First-principles data

[DFT (r2SCAN)] AgBiTeO6 in No. 163: mean Bader charge (Ag) = 0.85 e, mean Bader charge (Bi) = 2.56 e, mean Bader charge (Te) = 3.32 e, mean Bader charge (O) = -1.12 e
[DFT (r2SCAN)] Sc2Rh2Zn in No. 71: mean Bader charge (Sc) = 1.58 e, mean Bader charge (Rh) = -1.54 e, mean Bader charge (Zn) = -0.08 e
[r2SCAN+rVV10] C6H14O5 in No. 4: mean Bader charge (C) = 0.42 e, mean Bader charge (H) = 0.25 e, mean Bader charge (O) = -1.20 e
[r2SCAN+rVV10] RaBiBS4 in No. 12: mean Bader charge (Ra) = 1.57 e, mean Bader charge (Bi) = 1.29 e, mean Bader charge (B) = 1.80 e, mean Bader charge (S) = -1.17 e
[r2SCAN+U] RaCuP2O7 in No. 2: mean Bader charge (Ra) = 1.75 e, mean Bader charge (Cu) = 1.33 e, mean Bader charge (P) = 3.86 e, mean Bader charge (O) = -1.54 e
[r2SCAN+U] YWO4 in No. 65: mean Bader charge (Y) = 2.29 e, mean Bader charge (W) = 2.89 e, mean Bader charge (O) = -1.29 e
[r2SCAN+rVV10] C4H18B10N2 in No. 15: mean Bader charge (C) = 0.53 e, mean Bader charge (H) = -0.36 e, mean Bader charge (B) = 0.76 e, mean Bader charge (N) = -1.60 e
[DFT (r2SCAN)] Rb2BO2(OH) in No. 62: mean Bader charge (Rb) = 0.86 e, mean Bader charge (H) = 0.61 e, mean Bader charge (B) = 2.38 e, mean Bader charge (O) = -1.57 e
[r2SCAN+rVV10] La6BiP2S3 in No. 12: mean Bader charge (La) = 1.62 e, mean Bader charge (Bi) = -1.53 e, mean Bader charge (P) = -1.85 e, mean Bader charge (S) = -1.50 e
[r2SCAN+rVV10] TaTe2 in P63/mmc: mean Bader charge (Ta) = 1.30 e, mean Bader charge (Te) = -0.65 e
[DFT (r2SCAN)] Ca2Pt3CuSi4 in No. 115: mean Bader charge (Ca) = 1.42 e, mean Bader charge (Pt) = -1.93 e, mean Bader charge (Cu) = -0.13 e, mean Bader charge (Si) = 0.77 e
[r2SCAN+U] Cd2FeGeO4 in P1: mean Bader charge (Cd) = 0.77 e, mean Bader charge (Fe) = 1.35 e, mean Bader charge (Ge) = 2.39 e, mean Bader charge (O) = -1.32 e
[DFT (r2SCAN)] Cu10Ge3 in No. 173: mean Bader charge (Cu) = 0.04 e, mean Bader charge (Ge) = -0.13 e
[DFT (r2SCAN)] MnIr6In5 in No. 65: mean Bader charge (Mn) = 0.99 e, mean Bader charge (Ir) = -0.92 e, mean Bader charge (In) = 0.91 e
[r2SCAN+rVV10] Cs2CuH3 in No. 194: mean Bader charge (Cs) = 0.77 e, mean Bader charge (Cu) = 0.12 e, mean Bader charge (H) = -0.55 e
[DFT (r2SCAN)] LaMnGe2 in No. 11: mean Bader charge (La) = 1.51 e, mean Bader charge (Mn) = 0.39 e, mean Bader charge (Ge) = -0.95 e
[DFT (r2SCAN)] VPd2Pt8 in C2/m: mean Bader charge (V) = 1.48 e, mean Bader charge (Pd) = 0.11 e, mean Bader charge (Pt) = -0.21 e
[DFT (r2SCAN)] Mg4AgZn3 in R-3m: mean Bader charge (Mg) = 1.55 e, mean Bader charge (Ag) = -1.78 e, mean Bader charge (Zn) = -1.47 e
[DFT (r2SCAN)] CsUNbO6 in P21/c: mean Bader charge (Cs) = 0.92 e, mean Bader charge (U) = 3.05 e, mean Bader charge (Nb) = 2.72 e, mean Bader charge (O) = -1.12 e
[r2SCAN+rVV10] KGeAsTe3 in No. 11: mean Bader charge (K) = 0.79 e, mean Bader charge (Ge) = 0.28 e, mean Bader charge (As) = 0.31 e, mean Bader charge (Te) = -0.46 e
[DFT (r2SCAN)] Sc2AlSn2 in No. 71: mean Bader charge (Sc) = 1.45 e, mean Bader charge (Al) = 0.39 e, mean Bader charge (Sn) = -1.65 e
[DFT (r2SCAN)] calcium dihydrogen pyrophosphate in No. 15: mean Bader charge (Ca) = 1.69 e, mean Bader charge (H) = 0.67 e, mean Bader charge (P) = 3.88 e, mean Bader charge (O) = -1.54 e
[r2SCAN+rVV10] RbZnSnCl5 in No. 15: mean Bader charge (Rb) = 0.88 e, mean Bader charge (Zn) = 1.18 e, mean Bader charge (Sn) = 1.36 e, mean Bader charge (Cl) = -0.69 e
[DFT (r2SCAN)] Mg3ScS4 in I4/mmm: mean Bader charge (Mg) = 1.71 e, mean Bader charge (Sc) = 1.63 e, mean Bader charge (S) = -1.69 e
[DFT (r2SCAN)] ScCuB in No. 63: mean Bader charge (Sc) = 1.59 e, mean Bader charge (Cu) = -0.54 e, mean Bader charge (B) = -1.05 e
[r2SCAN+U] BiFe2CmO6 in No. 26: mean Bader charge (Bi) = 1.96 e, mean Bader charge (Fe) = 1.89 e, mean Bader charge (Cm) = 2.13 e, mean Bader charge (O) = -1.31 e
[r2SCAN+U] RbMoO(PO4)Cl in No. 129: mean Bader charge (Rb) = 0.89 e, mean Bader charge (Mo) = 2.65 e, mean Bader charge (P) = 3.89 e, mean Bader charge (O) = -1.34 e, mean Bader charge (Cl) = -0.75 e
[DFT (r2SCAN)] lanthanum aluminium oxide in No. 2: mean Bader charge (La) = 2.20 e, mean Bader charge (Al) = 2.55 e, mean Bader charge (O) = -1.58 e
[DFT (r2SCAN)] Ta5Nb5Mo2 in No. 12: mean Bader charge (Ta) = 0.06 e, mean Bader charge (Nb) = 0.19 e, mean Bader charge (Mo) = -0.64 e
[DFT (r2SCAN)] La3Mg3Ni2 in No. 12: mean Bader charge (La) = 0.92 e, mean Bader charge (Mg) = 0.30 e, mean Bader charge (Ni) = -1.84 e
[DFT (r2SCAN)] Fe3Al4 in No. 139: mean Bader charge (Fe) = -1.52 e, mean Bader charge (Al) = 1.14 e
[DFT (r2SCAN)] AuAs4 in P21/c: mean Bader charge (Au) = -0.16 e, mean Bader charge (As) = 0.04 e